First-principles data

Interstitial Ar diffusion in polar orthorhombic HfO₂ (neutral charge state) was studied in RPA+ on HSE06's orbitals (remark: r2SCAN's value in the smaller cell, where this and the later corrections are taken, differs from the larger cell's by 0.24 eV; this method missed its lab check), where its migration energy along the [1 0 0] direction equals 1.64 eV.

Within r2SCAN+U, Nd₂MgNiO₆ (space group R3̄) is found to have an average volume per atom of 11.1 Å³ per atom.

RbTl(SH)₂ (space group I4/m) was studied in r²SCAN, where its heat of formation equals -0.60 eV per atom.

Cs₃La₂CeTe₆ (space group C2/m) was studied in r2SCAN+rVV10, where its heat of formation equals -1.73 eV per atom.

Within r2SCAN+U shifted to the HSE06 gap, Ba₄CoNbO₈ (space group Cmmm) is found to have a direct absorption onset at α = 1 μm⁻¹ of 3.19 eV, a calculated E_onset − E_g of 0.17 eV, a direct absorption onset at α = 10 μm⁻¹ of 3.61 eV, an α at 589 nm (direct transitions only) of 0.00 per μm and a limiting efficiency of a 0.5-micrometre-thick solar cell based on the direct absorption spectrum of 1.6 %.

Y4AuTe2Se (space group P2/m) was studied in r2SCAN+rVV10, where its electric field gradient (EFG) V_zz at selenium nuclei equals -2.13 ×10²¹ V/m² and its EFG asymmetry parameter η at the Se site equals 0.65.

Within HSE06 with spin–orbit coupling, electron transport in YSc₃O₆ (space group P2₁/m) is found to have a Seebeck coefficient (1e+18 cm⁻³ doping, 600 K) of -581 μV K⁻¹, a Seebeck coefficient (1e+19 cm⁻³ doping, 600 K) of -384 μV K⁻¹, a Seebeck coefficient (1e+20 cm⁻³ doping, 600 K) of -194 μV K⁻¹ and a Seebeck coefficient (1e+21 cm⁻³ doping, 600 K) of -44 μV K⁻¹.

Within r²SCAN, Hf₃ZrZn₄ (space group P4/mmm) is found to have a Hf 5d orbital occupancy per atom of 3.6, an occupied Hf 5d band centre relative to E_F of -1.99 eV, a Zr 4d orbital occupancy per atom of 3.5, an occupied Zr 4d band centre relative to E_F of -1.72 eV, a Zn 3d orbital occupancy per atom of 9.9 and an occupied Zn 3d band centre relative to E_F of -7.41 eV.

Within HSE, Sb5O6(PO4) (space group P212121) is found to have a calculated E_g^dir of 4.33 eV, a calculated E_g^SOC of 4.26 eV and a calculated minimum direct band gap with spin-orbit coupling of 4.26 eV.

Within r²SCAN, NaNpGeO₅ (space group C2/c) is found to have an average volume per atom of 14.5 Å³ per atom.

ZrCu₅ on ZnO(0001) was studied in r²SCAN, where its specific interface energy γ_i equals -0.73 J m-2.

Within r2SCAN+rVV10, Ag(AsF₆)₂ (space group P1̄) is found to have a stiffness coefficient c11 of 30.2 GPa, a stiffness coefficient c12 of 12.4 GPa, a stiffness coefficient c13 of 16.8 GPa, a stiffness coefficient c22 of 57.4 GPa, a stiffness coefficient c23 of 16.1 GPa and a stiffness coefficient c33 of 40.3 GPa.

Within r²SCAN, La₂Ni₃IrSi₄ (space group P4̄m2) is found to have a bulk modulus B of 136 GPa.

Within r2SCAN+rVV10 with HSE06 band edges, the NaCl(110)/AlGaAs₂(100) [zincblende (110)] interface, coincidence cell 4 is found to have a ΔE_v (film relative to the substrate) of -4.32 eV and a ΔE_c (film relative to the substrate) of 0.620 eV.

Within r²SCAN, V₃S (space group I4̄2m) (calculated at 600 K) (remark: metallic, and in good metals electrons carry most of the heat; by r2SCAN, their part is 3.9 W/(m K) at 300 K; the lattice part leaves out scattering by electrons, so may be too high) is found to have a lattice thermal conductivity of 5.2 W m-1 K-1, a lattice thermal conductivity without isotope scattering of 5.2 W m-1 K-1, a phonon thermal conductivity for a grain size of 100 nm of 3.8 W m-1 K-1, a phonon thermal diffusivity D_ph of 1.6 mm²/s, an isochoric volumetric heat capacity of 3.20 MJ/(m³ K) and an anharmonic linewidth/frequency (heat-capacity-weighted, %) of 1.9.

Ag₂CuPTe₄ (space group I4̄) was studied in HSE06 with spin-orbit coupling, where its valley splitting at the valence band maximum (HSE06) equals 0.000 meV and its direct–fundamental bandgap difference ΔE_g in HSE06 with SOC equals 0.02 eV.

The (51-1) surface of Ba8SrMg2 (space group C2/m) (ending in Ba over Ba2Mg) was studied in r²SCAN, where its surface energy per unit area equals 0.32 J m-2.

Within r²SCAN, AgInGeSe₄ (space group I4̄) is found to have a powder SHG coefficient of 61.3 pm/V, a d_max for E(2ω) ∥ E(ω) of 83.7 pm/V and a nonlinear optical Miller delta δ_M of 0.189 pm/V.

BeGeAsP (space group Cc) was studied in G0W0 from r2SCAN, where its calculated E_g^QP (G₀W₀) equals 1.58 eV.

MgIrSn₂ (space group Cmcm) (+3% uniaxial strain parallel to [001]) was studied in LDA, where its calculated bandgap equals 0.00 eV.

Al₂S₂Se (space group Cc) was studied in HISS+SOC, where its calculated bandgap equals 4.54 eV.

Within r2SCAN+rVV10, CsAuSe₄ (space group Cmcm) is found to have a heat of formation of -0.41 eV per atom.

YCoB (space group P4/nmm) was studied in r2SCAN+rVV10, where its mean Bader charge on yttrium atoms equals 1.25 e, its mean Bader charge on cobalt atoms equals -0.26 e and its mean Bader charge on boron atoms equals -0.99 e.

MnGaGeO₅ (space group Pnnm) was studied in r2SCAN+U, where its largest atom-resolved magnetic moment equals 3.31 μ_B, its net magnetization equals 0.00 T and its E(lowest non-FM order) − E(FM) equals -44 meV per magnetic atom.